According to r²SCAN+U, MnTaMoO6 in P42nm (remark: without LO-TO splitting) has a highest-frequency Γ mode without LO–TO splitting of 847 1/cm.

According to hybrid DFT (HSE06), Rb₂NaCdF₆ in Fm3̄m has a magnitude of the largest Cd magnetic moment within atomic spheres of 0.23 Bohr magnetons and a magnitude of the largest F magnetic moment within atomic spheres of 0.20 Bohr magnetons.

At the optB88-vdW level, the (100) facet of Ba₃Pd₄Zn₄ in I4̄3m (slab thickness = 7.9 Å) shows a workfunction of 3.93 eV.

According to r²SCAN0, Hf₂ZrS₆ in Cm (+2% [100] uniaxial strain) has a V/N of 22.8 Å3/atom.

At the DFT (r2SCAN) level, GaN(0001) contacted by YRh shows an interfacial energy of 1.03 J/m^2.

At the DFT (r2SCAN) level, LaRuRhGa₂ in I4̄m2 shows an absorption cross section per particle volume (C_abs/V) for a small sphere immersed in water, 400 to 700 nm of 18 μm²/μm³ and an absorption cross section per particle volume (C_abs/V) for a small sphere immersed in water, 700 to 1350 nm of 4.6 μm²/μm³.

At the r²SCAN+rVV10 shifted to the HSE06 gap level, AcI2Cl in Cmcm shows a long-wavelength refractive index of 2.03, an optical dielectric constant of 4.13, an index of refraction n for 589 nm light of 2.09, a Δn (long-wavelength limit) of 0.122, a birefringence value (Δn) at λ = 589 nm of 0.141 and an Abbe value of 24.

At the r²SCAN+rVV10 level, Zn₃MnTe₄ in P4̄3m (at T = 300 K) shows a phononic part of the thermal conductivity of 12 W/(m·K), a lattice thermal conductivity κl in the absence of isotopic disorder of 13 W/(m·K), a phonon thermal conductivity κph in grains of size 100 nm of 4.7 W/(m·K), a phononic thermal diffusivity of 9.0 mm²/s, a volumetric heat capacity at constant volume of 1.38 MJ/(m³ K) and an anharmonic phonon linewidth as a percentage of phonon frequency (weighted by heat capacity) of 1.1.

At the r²SCAN+rVV10 with HSE06 band edges level, hexagonal AlN(101̄0) contacted by tetragonal MoB(001) (remark: this method failed a lab check: a barrier's change between two metals on one substrate) shows a Schottky barrier to the conduction band of 3.42 eV and a Schottky barrier to the valence band of 2.23 eV.

At the r²SCAN+rVV10 level, Ba₁₆GeO₁₇ in P1 shows a calculated density of 5.97 g/cm^3, a formation energy with respect to competing phases of 54 meV atom⁻¹ and a cohesive energy of the solid of 5.33 eV/atom.

At the PBEsol+D3(BJ) level, CsIO₃ in R3m shows a lowest zone-centre optic mode frequency (negative when imaginary) of 92.56 1/cm.

At the DFT (r2SCAN) level, PtGe in P6₃/mmc shows a ⟨V_Bader⟩(Pt) of 19.9 Å^3 and a ⟨V_Bader⟩(Ge) of 14.4 Å^3.

At the DFT (r2SCAN) level, a dilute Mg solute on Mo's site in MoB in I41/amd shows a solution energy E_sol at solute saturation of 0.42 eV and a solute relaxation volume of 0.7 Å³ per solute atom.

According to DFT (PBEsol), In₄GaP₃As₂ in R3m has a G_VRH of 31.16 GPa, a modulus of elasticity (Hill average) of 80.35 GPa, an elastic stiffness coefficient c11 of 109.1 GPa, an elastic stiffness coefficient c12 of 42.60 GPa, an elastic stiffness coefficient c13 of 36.32 GPa and an elastic stiffness coefficient c33 of 123.2 GPa.

According to DD-RSH-CAM, a substitutional N impurity at the O site (N_O) in stillwellite-type LaSiBO₅ in P3₁ (3a position with (x, y, z) = (0.33, 0.14, 0.31)) has a (1+/0) donor level above the valence band of 1.80 eV, a (1+/0) donor level below the conduction band of 7.38 eV, a (0/1-) acceptor level above the valence band of 3.40 eV and a (0/1-) acceptor level below the conduction band of 5.77 eV.

According to r²SCAN+rVV10, BaOsCl6 in R-3m has a V/N of 25.2 Å3/atom.